Simulation summary

CoNi3Pd2 (P3m1) | PBEsol | conventional cell volume 71.89 Å³ | number of formula units Z 1 | volume per atom 11.98 Å³
CuHgI4 (P-4m2) | vdW-DF2 | conventional cell volume (Z = 1) 243.9 Å³